With r2SCAN, we obtain for Nb<sub>4</sub>SnB<sub>2</sub>P [#187] a density of states at the Fermi level with spin-orbit coupling of 0.38 per eV per atom.

Calculations on SrGeF<sub>6</sub> [#225] with r2SCAN yield a band gap pressure coefficient of 88.1 meV/GPa, a computed dE_g/d ln V of -4.87 eV, a computed direct-gap volume deformation potential a<sub>V</sub> of -4.87 eV and a modulus of hydrostatic compression of 55.3 GPa.

Calculations on V<sub>O</sub> in pectolite (NaCa<sub>2</sub>Si<sub>3</sub>O<sub>8</sub>(OH)) (Wyckoff 2i, x = 0.04, y = 0.99, z = 0.19, growth conditions giving the defect its lowest formation energy) with r2SCAN with HSE06 band edges (remark: further charges may be stable) yield a defect formation energy of the +2 charge state for E<sub>F</sub> at the valence band edge of -3.26 eV and a defect formation energy of the 0 charge state for E<sub>F</sub> at the valence band edge of 1.95 eV.

Calculations on Mg<sub>2</sub>ZnO<sub>3</sub> [#71] with HSE06 yield a computed lowest direct bandgap of 5.355 eV.